the largely disordered Al₃Ru/Al₂O₃ interface, with 4.5 O/nm² at the interface was studied in r2SCAN with HSE06 band edges (remark: a learned potential made the glass; doubtful), where its barrier height ΦBp equals 4.627 eV. amorphous Ti0.7Ba0.3O1.7 on 4H-SiC was studied in r2SCAN with hybrid band edges (remark: a learned potential made the glass), where its VBM of 4H-SiC relative to Ti₀.₇Ba₀.₃O₁.₇ equals 2.313 eV. the crystalline Tc/HfO₂ interface, with 4.5 O/nm² at the interface was studied in r2SCAN with HSE06 band edges (remark: a learned potential made the glass; doubtful), where its barrier height ΦBp equals 3.432 eV. the crystalline Ta₃TiN₄/Al₂O₃ interface was studied in r2SCAN with HSE06 band edges (remark: a learned potential made the glass; doubtful), where its barrier height ΦBp equals 2.926 eV.